Computed values

Calculations on Ti$_3$IrCo$_2$ [P-3m1] with vdW-DF-cx yield a density of states within about 0.4 eV of the Fermi level of 1.076 states/eV per atom, a spin polarisation near the Fermi level of 4.83 % and a largest spin moment on one atom of 1.010 μB. Calculations on Cs$_3$SrSn$_2$Br$_9$ [P-3m1] with r²SCAN+rVV10 yield a mean Bader basin volume (Cs) of 44.6 Å³, a mean Bader basin volume (Sr) of 18.4 Å³, a mean Bader basin volume (Sn) of 21.9 Å³ and a mean Bader basin volume (Br) of 43.7 Å³. With r²SCAN + SOC, we obtain for electrons in the conduction band of parakeldyshite (Na$_2$ZrSi$_2$O$_7$) a Seebeck coefficient at 300 K (doping 1e+18 per cm³) of -448 μV/K, a Seebeck coefficient at 300 K (doping 1e+19 per cm³) of -255 μV/K, a Seebeck coefficient at 300 K (doping 1e+20 per cm³) of -98 μV/K and a Seebeck coefficient at 300 K (doping 1e+21 per cm³) of -40 μV/K. Calculations on the (11-20) surface of InAl3N2P2 [P3m1] (5.3 Å film) with PBEsol yield a surface electron affinity of 4.28 eV. With r²SCAN+D3(BJ), we obtain for a 2D slab of Si$_2$Te$_2$I [P-1] (4 monolayers) a cleavage energy of 0.20 J/m². With r2SCAN, we obtain for ScHfP2 [I41/amd] a field gradient Vzz (Sc) of 0.69 ×10²¹ V/m², a field gradient's asymmetry (Sc) of 0.00, a quadrupole coupling size (Sc) of 3.66 MHz, a highest NQR line (Sc) of 0.785 MHz, a field gradient Vzz (Hf) of -1.40 ×10²¹ V/m² and a field gradient's asymmetry (Hf) of 0.00. Calculations on a GdSi contact to Si(110), with interfacial H with r2SCAN yield an interface energy of 0.76 J/m². Calculations on SrCaTl [Pnma] with r2SCAN yield a bulk modulus of 25 GPa. Calculations on ZnSiN2 [P3m1] (-0.75% uniaxial strain along [11-20]) with DD-PBE0 yield a calculated smallest direct gap of 2.119 eV. Calculations on a random solid solution of NiCoGeO$_4$ [Fd-3m] with r²SCAN+U yield a mean nearest neighbour distances (Ni–O) of 2.07 Å and a mean nearest neighbour distances (Co–O) of 2.09 Å. With LDA, we obtain for a neutral interstitial C atom (C$_\text{i}$) in Ti$_4$ZnN$_2$ [Cmcm] (42-atom simulation cell) a density of states within about 0.4 eV of the Fermi level of 0.464 states/eV per atom. Calculations on the rhombohedral NaYS$_2$(10-14)/hexagonal BaAgSb(0001) interface, fit 2 with r²SCAN+rVV10 yield a work of separation of 0.500 J/m², a shortest distance across of 3.03 Å and an interface dipole of 1.50 eV. Calculations on Mg2MnWO6 [No. 146] (transition: Néel) with HSE06 fit to orders, Monte Carlo yield a Néel temperature by the fit to orders in HSE06 of 9 K. Calculations on CsBiMgSe$_3$ [P2$_1$/m] with r²SCAN+rVV10 yield an electrons per atom (filled shells, Cs 5p) of 6.0, a band centre from the valence band top (filled shells, Cs 5p) of -7.93 eV, an electrons per atom (filled shells, Bi 6s) of 2.0, a band centre from the valence band top (filled shells, Bi 6s) of -9.76 eV, an electrons per atom (filled shells, Bi 6p) of 2.3 and an electrons per atom (filled shells, Se 4p) of 5.0. Calculations on a Hg vacancy (V$_\text{Hg}$) in wurtzite-stannite Cu$_2$HgGeS$_4$ [Pmn2$_1$] with r²SCAN with HSE06 band edges (remark: further charges may be stable) yield a transition level above valence band (0/-1) of 0.05 eV, a transition level below conduction band (0/-1) of 1.13 eV, a transition level above valence band (-1/-2) of 0.20 eV and a transition level below conduction band (-1/-2) of 0.99 eV. With r2SCAN, we obtain for Lu$_2$MnS$_4$ thiospinel an electron effective mass of 0.57 electron masses. With r2SCAN, we obtain for LiHfNiAl [F-43m] a cohesive energy with spin-orbit coupling of 4.44 eV/atom. With r²SCAN+U, we obtain for NiTi$_3$V$_2$(PO$_4$)$_6$ [R3] (at 600 kelvin) a frequency below which heat is carried in 100 nm grains (50%) of 71 cm-1 and a frequency below which heat is carried in 100 nm grains (90%) of 200 cm-1. With PBEsol, we obtain for MnBeSeTe [P3m1] a formation energy of -0.21 eV per atom. Calculations on Cs2AgTaSe4 [Fddd] with r²SCAN+rVV10 yield a formation energy of -1.13 eV per atom. Calculations on Cs$_2$MnNbSe$_4$ [Fddd] with r²SCAN+rVV10 yield an other spins edge below the valence band top of 1.08 eV and an other spins edge above the conduction band bottom of 0.53 eV. Calculations on AuSiF$_6$ [P-1] with r²SCAN+rVV10 yield an energy above hull of 43 meV/atom, a cohesive energy of 4.22 eV/atom, a density of 5.85 g/cm³ and a formation energy with spin-orbit coupling of -2.474 eV/atom. With r2SCAN, we obtain for V2Se3 [P-1] a magnetisation of 0.46 T and a spin polarisation at Fermi level of 100 %. With r²SCAN with HSE06 band edges, we obtain for vanadium substituting for La in La$_2$O$_2$Se [P-3m1] a transition level above valence band (-1/-2) of 3.01 eV and a transition level below conduction band (-1/-2) of 0.37 eV. With r2SCAN, we obtain for Y$_2$Ir$_2$Ga$_3$ [C2/m] a reflectance (450 nm) of 42 %, a reflectance (550 nm) of 46 %, a reflectance (633 nm) of 50 % and a reflectance (650 nm) of 51 %. With r2SCAN, we obtain for Y3ZrAg2 [P4/mmm] a log moment slope with log volume of 2.95 and a hydrostatic bulk modulus of 65.3 GPa. Calculations on a (230) slab of BeAl$_2$SiN$_4$ [Pc] with r2SCAN (remark: may be polar) yield a surface energy of 2.34 J/m². Calculations on a (011) slab of BaGdAuSe$_3$ [Cmcm] (Au-terminated, with Se beneath) with r²SCAN+rVV10 yield a calculated gap at face of 1.09 eV. With r2SCAN, we obtain for Ba3Ca3Ag4 [Amm2] a mean Bader charge (Ba) of 1.04 e, a mean Bader charge (Ca) of 0.90 e and a mean Bader charge (Ag) of -1.45 e. Calculations on NaAuZn$_2$Sn [I4mm] (in the unit cell of SrAuZn$_2$Sn) with HISS yield a lowest optical phonon at the zone centre (negative if imaginary) of 29.98 cm⁻¹. Calculations on a (001) slab of NdBO$_3$ [Pnma] (O-terminated, with Nd beneath, from the bulk band edges) with HSE06 (remark: 4f levels left out) yield a surface electron affinity of -0.30 eV. Calculations on the tetragonal Zr$_9$S$_2$(001)/body-centered cubic W(100) interface with r²SCAN+rVV10 yield a work of separation of 5.33 J/m², a shortest distance across of 2.71 Å and a contact potential of -0.808 eV.